DFT results

orthorhombic La2AgZn (Pmm2); DFT (r2SCAN); bulk resistivity times mean free path along the axis where the product is largest: 21.9 ×10⁻¹⁶ Ω m²
orthorhombic Pr4O4S3 (Amm2); hybrid DFT (HSE06) (remark: 4f levels left out); theoretical minimum vertical gap between the valence and conduction bands: 3.27 eV
tetragonal Sr2Pt4AgGa3 (P-4m2); DFT (r2SCAN); hyperbolic bandwidth: 0.00 eV; mean imaginary dielectric constant ε₂ due to interband transitions at wavelengths of 800 to 2500 nm: 45
monoclinic Lu7Bi8AlO32 (C2), (111) slab; DFT (r2SCAN) (remark: may be polar); specific surface energy: 1.06 J/m^2
orthorhombic Cs3TaSe4 (Pnma), at T = 300 K; r2SCAN+rVV10; cubic anharmonicity of the forces at classical thermal amplitudes as a percentage of the harmonic term: 22; percent of heat-carrying phonon scattering due to four-phonon processes: 25; tunnelling contribution as a percentage of thermal conductivity: 57
orthorhombic Cu4Au (Immm); DFT (r2SCAN); perceptual lightness L*: 85; CIELAB a*: 1; yellowness (b*): 7; CIE 1976 a,b chroma: 7
cubic BaSrPd (F-43m); DFT (r2SCAN); volume: 37.3 Å³ per atom
monoclinic C5H3BrN2S (P2_1/c); r2SCAN+rVV10; per-atom electron population of the occupied C(2p) states: 2.6; carbon 2p band centre (filled states only, valence band top at zero): -5.20 eV; per-atom electron population of the occupied H(1s) states: 0.6; hydrogen 1s band centre (filled states only, valence band top at zero): -7.43 eV; per-atom electron population of the occupied N(2p) states: 3.6; nitrogen 2p band centre (filled states only, valence band top at zero): -5.25 eV
Cs2PtBr2F4 (I4/mmm); r2SCAN+rVV10; m_n* parallel to the (001) plane: 3.7 m₀; effective mass of electrons along the crystallographic c axis: 0.15 m₀
P6/mmm VB2(10-11) on Pmn21 Cu2HgSiS4(010); r2SCAN+rVV10; shortest distance across the interface: 2.07 Å; interface dipole (ID): 0.420 eV
trigonal Sr3MgFe2O9 (P-3m1), biaxially strained by -3% in the (0001) plane; DFT (r2SCAN); length of lattice vector a: 5.254 Å; c: 6.791 Å; D_calc: 5.552 g/cm3; average nearest-neighbor distance ⟨d_NN⟩: 1.989 Å; d_min(Fe–first shell): 1.778 Å; maximum first-shell bond length around iron: 1.910 Å
monoclinic LiTeO2Br (P2_1/m); hybrid DFT (HSE06); theoretical band gap: 3.52 eV
tetragonal hafnium(IV) silicate (I4_1/amd), Vac_O-Vac_Hf pair; DFT (r2SCAN); metastable transition level ε(+/0) measured from the VBM: 0.36 eV; metastable transition level ε(0/-) measured from the VBM: 0.72 eV; metastable transition level ε(-/2-) measured from the VBM: 0.87 eV
Ba2Au4In2Ga (I4/mmm); DFT (r2SCAN); formation enthalpy: -0.55 eV/atom
rhombohedral barium metatitanate; WC; theoretical direct gap E_g,dir: 2.654 eV; vs experiment: BaTiO3 (tetragonal, P4mm): smallest direct gap 3.13 eV (single crystal, 298 K, from k^2 extrapolation, optical absorption edge)
rhombohedral TiTa2SiC4 (R3m); SevenNet-l3i5 (machine-learned potential) (remark: without LO-TO splitting); highest-frequency Γ mode without LO–TO splitting: 667 cm-1